DFT results

* C12H16Br2N4NiO4 in P21/c: r2SCAN+rVV10 2p orbital population per C atom (occupied states) 2.5, occupied C 2p band centre relative to the VBM -5.56 eV, 2p orbital population per O atom (occupied states) 4.8, occupied O 2p band centre relative to the VBM -4.76 eV, 4p orbital population per Br atom (occupied states) 5.7, occupied Br 4p band centre relative to the VBM -1.22 eV
* CsH4O5Sb in P-1: DFT (r2SCAN) 2p orbital population per O atom (occupied states) 5.1, occupied O 2p band centre relative to the VBM -2.16 eV, 1s orbital population per H atom (occupied states) 0.3, occupied H 1s band centre relative to the VBM -5.41 eV
* La2Pt8Sb in Amm2: DFT (r2SCAN) 5s orbital population per Sb atom (occupied states) 1.5, occupied Sb 5s band centre relative to EF -10.81 eV, 5p orbital population per Sb atom (occupied states) 3.3, occupied Sb 5p band centre relative to EF -4.63 eV
* CrMn2O9Pb2 in P-1: r2SCAN+U 3d orbital population per Cr atom (occupied states) 3.9, occupied Cr 3d band centre relative to the VBM -4.48 eV, 2p orbital population per O atom (occupied states) 4.8, occupied O 2p band centre relative to the VBM -3.08 eV
* K2PdS2 in Immm: DFT (r2SCAN) 3p orbital population per K atom (occupied states) 6.0, occupied K 3p band centre relative to the VBM -13.82 eV, 4d orbital population per Pd atom (occupied states) 9.0, occupied Pd 4d band centre relative to the VBM -2.39 eV, 3p orbital population per S atom (occupied states) 4.9, occupied S 3p band centre relative to the VBM -2.28 eV
* Ga3La2Mg6 in P-62m: DFT (r2SCAN) 5d orbital population per La atom (occupied states) 2.3, occupied La 5d band centre relative to EF -1.52 eV, 4f orbital population per La atom (occupied states) 0.1, occupied La 4f band centre relative to EF -0.93 eV, 4s orbital population per Ga atom (occupied states) 1.5, occupied Ga 4s band centre relative to EF -6.11 eV
* In4RhYb in Pmma: DFT (r2SCAN) 5s orbital population per In atom (occupied states) 1.0, occupied In 5s band centre relative to EF -5.90 eV, 5p orbital population per In atom (occupied states) 2.0, occupied In 5p band centre relative to EF -3.25 eV
* BiLaSi in Cmcm: r2SCAN+rVV10 6p orbital population per Bi atom (occupied states) 3.3, occupied Bi 6p band centre relative to EF -2.14 eV
* CuO4Y2 in Cmce: DFT (r2SCAN) 4d orbital population per Y atom (occupied states) 1.2, occupied Y 4d band centre relative to the VBM -2.94 eV, 3d orbital population per Cu atom (occupied states) 9.3, occupied Cu 3d band centre relative to the VBM -2.63 eV, 2p orbital population per O atom (occupied states) 5.0, occupied O 2p band centre relative to the VBM -2.50 eV
* Ba2F6ORu in Cc: DFT (r2SCAN) 5p orbital population per Ba atom (occupied states) 5.9, occupied Ba 5p band centre relative to the VBM -11.26 eV, 4d orbital population per Ru atom (occupied states) 5.9, occupied Ru 4d band centre relative to the VBM -3.41 eV, 2p orbital population per O atom (occupied states) 4.7, occupied O 2p band centre relative to the VBM -5.17 eV
* LiMo4Nd2O16Tl in C2/c: DFT (r2SCAN) 4d orbital population per Mo atom (occupied states) 3.4, occupied Mo 4d band centre relative to the VBM -4.46 eV, 2p orbital population per O atom (occupied states) 4.8, occupied O 2p band centre relative to the VBM -2.75 eV
* Mn2Cu3Sb4 in P63/mmc: DFT (r2SCAN) 5p orbital population per Sb atom (occupied states) 3.7, occupied Sb 5p band centre relative to EF -3.64 eV
* EuZn2Ge2 in P4/nmm: DFT (r2SCAN) 5d orbital population per Eu atom (occupied states) 1.9, occupied Eu 5d band centre relative to EF -3.83 eV, 4f orbital population per Eu atom (occupied states) 6.9, occupied Eu 4f band centre relative to EF -0.41 eV, 3d orbital population per Zn atom (occupied states) 9.9, occupied Zn 3d band centre relative to EF -7.94 eV
* Zr3Mo in Imm2: DFT (r2SCAN) 4d orbital population per Zr atom (occupied states) 3.0, occupied Zr 4d band centre relative to EF -1.53 eV, 4d orbital population per Mo atom (occupied states) 5.5, occupied Mo 4d band centre relative to EF -1.46 eV
* La4MgSn12 in Im-3m: DFT (r2SCAN) 5p orbital population per Sn atom (occupied states) 2.5, occupied Sn 5p band centre relative to EF -2.90 eV
* Cs2CaCu2Cl6 in C2/m: r2SCAN+rVV10 5p orbital population per Cs atom (occupied states) 6.0, occupied Cs 5p band centre relative to the VBM -8.08 eV, 3d orbital population per Cu atom (occupied states) 9.8, occupied Cu 3d band centre relative to the VBM -0.81 eV, 3p orbital population per Cl atom (occupied states) 5.7, occupied Cl 3p band centre relative to the VBM -3.56 eV